How well do first-principles methods describe U2Ti (P6/mmm)?

Lattice constant a. Measurements give 4.828 Å (hexagonal). Calculations give 4.75 Å with r²SCAN.

Density. In the lab it is 15.22 g/cm³ and 15.2 g/cm³. Calculations give 15.66 g/cm³ with GGA-PBE and 16 g/cm³ with r²SCAN.

Lattice constant c. In the lab it is 2.847 Å (hexagonal) and 2.84 Å (C32). Calculations give 2.784 Å with r²SCAN.